Task: estimate the r²SCAN result for Cu2ZnO4 (I4_1/amd).
Answer: conventional cell volume (Z = 4) 305.6 Å³